We ran r2SCAN+U on MgCrP2O7 in C2 (remark: the magnetic order is undecided) and found that its maximum on-site magnetic moment is 3.21 Bohr magnetons, its saturation magnetisation μ_0M_s is 0.00 T and its FM stabilisation energy against the most favourable competing order is 0.0 meV per magnetic atom.
We ran r2SCAN+U on orthorhombic Li2CoBr4 in Cmmm and found that its maximum on-site magnetic moment is 2.68 Bohr magnetons, its saturation magnetisation μ_0M_s is 0.00 T and its FM stabilisation energy against the most favourable competing order is -2 meV per magnetic atom.
We ran PBE on MnNiPt in Pmma and found that its maximum on-site magnetic moment is 3.58 Bohr magnetons, its saturation magnetisation μ_0M_s is 0.00 T, its magnitude of the spin polarisation of the Fermi-level density of states is 0.0 % and its FM stabilisation energy against the most favourable competing order is -97 meV per magnetic atom.
When cubic TcFeOsGe in F-43m is calculated with r²SCAN, the maximum on-site magnetic moment is 2.94 Bohr magnetons, the saturation magnetisation μ_0M_s is 0.00 T, the magnitude of the spin polarisation of the Fermi-level density of states is 0.0 % and the FM stabilisation energy against the most favourable competing order is -20 meV per magnetic atom.
When cubic cobalt orthogermanate in Fd-3m is calculated with r2SCAN+U (remark: the magnetic order is undecided), the maximum on-site magnetic moment is 2.62 Bohr magnetons. As measured, Co2GeO4 (Fd-3m) has an ordered moment of 3.2 μB (cubic, for Co, 4.2 K).
When Mn2F5 in P21 is calculated with r2SCAN+U+rVV10, the maximum on-site magnetic moment is 4.14 Bohr magnetons, the saturation magnetisation μ_0M_s is 1.23 T and the FM stabilisation energy against the most favourable competing order is 2 meV per magnetic atom.
When FeCrF6 in R-3 is calculated with r2SCAN+U, the maximum on-site magnetic moment is 4.10 Bohr magnetons, the saturation magnetisation μ_0M_s is 0.24 T and the FM stabilisation energy against the most favourable competing order is -34 meV per magnetic atom.
When rhombohedral Ni2MnTeO6 in R3 is calculated with r²SCAN, the maximum on-site magnetic moment is 4.09 Bohr magnetons, the saturation magnetisation μ_0M_s is 0.00 T and the FM stabilisation energy against the most favourable competing order is -36 meV per magnetic atom.
We ran PBE on cubic AgRuF8 in Fd-3m and found that its maximum on-site magnetic moment is 1.06 Bohr magnetons, its saturation magnetisation μ_0M_s is 0.08 T, its magnitude of the spin polarisation of the Fermi-level density of states is 100 % and its FM stabilisation energy against the most favourable competing order is -2 meV per magnetic atom.
We ran r2SCAN+rVV10 on tetragonal silver iron sulfide in P-4m2 and found that its maximum on-site magnetic moment is 3.40 Bohr magnetons, its saturation magnetisation μ_0M_s is 0.00 T and its FM stabilisation energy against the most favourable competing order is -440.9 meV per magnetic atom.
When Al2Cr2S5 in P1 is calculated with r²SCAN, the maximum on-site magnetic moment is 3.32 Bohr magnetons, the saturation magnetisation μ_0M_s is 0.00 T and the FM stabilisation energy against the most favourable competing order is -78 meV per magnetic atom.
When cubic CrPtSb in F-43m is calculated with PBE, the maximum on-site magnetic moment is 3.18 Bohr magnetons, the saturation magnetisation μ_0M_s is 0.62 T, the magnitude of the spin polarisation of the Fermi-level density of states is 71 % and the FM stabilisation energy against the most favourable competing order is 62 meV per magnetic atom.